DFT results

At the r2SCAN+rVV10 level, Cd4HgSe2Te3 (Imm2) shows a unit cell volume of 640.5 Å³ and a number of atoms in the cell of 20. At the r²SCAN level, tetragonal Ag16 Mg7 O32 Sn1 (I-4, no. 82) shows a unit cell volume of 1287 Å³, a number of formula units Z of 2 and a volume per atom of 11.49 Å³. According to PET-MAD-S 1.6 (machine-learned potential), orthorhombic Mg1 Se4 Te1 Zn4 (Imm2, no. 44) has a unit cell volume of 491.6 Å³ and a number of formula units Z of 2. At the rVV10 level, triclinic C$_{6}$H$_{8}$Cl$_{6}$Cu$_{2}$N$_{4}$ (P-1, no. 2) (remark: not the ground state) shows a unit cell volume of 337.4 Å³ and a number of formula units Z of 1. According to r²SCAN, rhombohedral As3 Ge4 Hf6 Pd4 Pt3 (R3, no. 146) has a unit cell volume (hexagonal axes, 60 atoms) of 1186 Å³ and a volume per atom of 19.76 Å³. According to SG4, rhombohedral Al1 As1 P1 Tl1 (R3m, no. 160) has a unit cell volume (hexagonal axes) of 296.4 Å³ and a number of atoms in the cell of 12. According to LDA, monoclinic Ba1 Br1 H3 Sr1 (C2/m, no. 12) has a unit cell volume of 439.0 Å³, a number of atoms in the cell of 24 and a volume per atom of 18.29 Å³. At the r2SCAN+rVV10 level, monoclinic Au1 Sb5 Ti3 (P2$_{1}$/m, no. 11) shows a unit cell volume of 379.4 Å³, a number of atoms in the cell of 18 and a volume per atom of 21.08 Å³. At the HSE06 level, tetragonal Ba4 Cd1 Sn8 Tl1 Zn6 (I-42m, no. 121) shows a unit cell volume of 1085 Å³, a number of formula units Z of 2 and a volume per atom of 27.13 Å³. According to r2SCAN+rVV10, orthorhombic Cd1 Cu2 Si1 Te4 (Pmn2$_{1}$, no. 31) has a unit cell volume of 440.8 Å³, a number of formula units Z of 2 and a volume per atom of 27.55 Å³. According to PET-MAD-S 1.6+D3(BJ) (machine-learned potential), rhombohedral Al7 P2 Sb5 (R3m, no. 160) has a unit cell volume (hexagonal axes, 42 atoms) of 1108 Å³. According to r2SCAN+rVV10, orthorhombic Ag2 Br4 Li1 Rb1 (I222, no. 23) has a unit cell volume (16 atoms) of 451.5 Å³.